compound; space group; functional; result
CuAu-type GaInP₂; -; revPBE+D3(BJ); "cell volume V 90.07 Å³; number of atoms in the cell 4"
BiCu₃Mg₂O₆; C2/m, no. 12; HSE06 hybrid DFT; "unit cell volume 301.0 Å³; number of formula units Z 2"
cubic perovskite LaAlO₃; -; GGA-PBE; "unit-cell volume (Z = 1) 55.41 Å³; volume per atom 11.08 Å³"
BaLa2ZnO5; I4/mcm; r2SCAN meta-GGA; conventional cell volume (36 atoms) 552.6 Å³
GaAl3; Cmmm; GGA-PBEsol; "unit cell volume 131.0 Å³; number of formula units Z 2"
CaPdBi; Pnma, no. 62; GGA-PBEsol; "volume of the unit cell 282.1 Å³; number of atoms in the cell 12"
CoMg₈; P6̄2m, no. 189; r2SCAN meta-GGA; cell volume (Z = 1) 184.0 Å³
Ti₅Te₂; I4/mmm, no. 139; r2SCAN+D4; "cell volume 291.2 Å³; number of atoms in the cell 14"
B1 KI; -; PET-OMAD-S (machine-learned potential); conventional cell volume (Z = 4) 343.9 Å³
K₆NbSbSe₈; R3, no. 146; r2SCAN meta-GGA; cell volume V (hexagonal axes, 48 atoms) 1564 Å³
W₂Ti₃Hf₂N₇; R3m, no. 160; GGA-PBEsol; "cell volume V (hexagonal axes) 423.1 Å³; number of atoms in the cell 42; volume per atom 10.07 Å³"
AlNb; P4/mmm; DFT-LDA; "unit cell volume 32.05 Å³; number of atoms in the cell 2; volume per atom 16.02 Å³"
InTe; P63/mmc; DFT-LDA; cell volume V (Z = 4) 269.7 Å³
NaZnAs; P6̄m2, no. 187; PET-MAD-S 1.6 (machine-learned potential); unit cell volume (Z = 1) 67.36 Å³
Ga₄GeTe₇; P3̄m1, no. 164; DFT-LDA; "unit cell volume 307.9 Å³; number of formula units Z 1"
Ga₅N₂PBi₂; R3m, no. 160; r2SCAN meta-GGA; "unit cell volume (hexagonal axes) 601.0 Å³; number of atoms in the cell 30"